First-principles data

* S₂Y₃ in R-3m: r²SCAN bulk modulus B0 77 GPa